Calculated properties

compound & space group & method & remark & linear specific heat coefficient γ [mJ/(mol K²)] \\
\hline
CoPt2Pd & R-3m & PBEsol+DMFT & - & 62.60 \\
Y$_{2}$HfNbSi$_{2}$ & P-4m2, #115 & PBEsol+DMFT & - & 12.264 \\
CrNi$_{4}$ & I4/m, #87 & PBEsol+DMFT & doubtful: the result may owe much to the strain of another method's geometry & 26.625 \\
Ba$_{2}$NiPtGe$_{6}$ & Amm2, #38 & PBEsol+DMFT & - & 8.88 \\